First-principles data

r²SCAN+rVV10 run on KCs2Sb in F-43m, No. 216, (331) face (remark: perhaps lowered by a distortion) finished: surface formation energy = 0.31 J m-2